DFT results

When monoclinic NaLiCd2I6 (sodium lithium cadmium iodide) in Cm, #8 is calculated with r²SCAN+D3(BJ), the volume of the unit cell (20 atoms) is 742.6 Å³.

When tetragonal MgPt4PdSb (magnesium platinum palladium antimonide) in P4/mmm, #123 is calculated with MACE-MPA-0 (machine-learned potential), the cell volume V is 120.6 Å³, the number of formula units Z is 1 and the volume per atom is 17.22 Å³.

When chalcopyrite CdSnAs2 is calculated with r²SCAN+rVV10, the conventional cell volume (Z = 4) is 447.5 Å³.

When monoclinic Li2Mn3VO8 (lithium manganese vanadium oxide) in C2/m, #12 is calculated with vdW-DF, the unit cell volume is 296.1 Å³ and the number of formula units Z is 2.